Computed values

formula & symmetry & theory & spin moment of Ta [μB] \\
\hline
TaCl3 & C2/m & r²SCAN+D3 & 0.00 \\